Calculated properties

- MgAl2GeN4 (I-42m): DFT-HSE06 HSE06 lattice thermal conductivity along the most conductive direction at 300 K 94.14 W m-1 K-1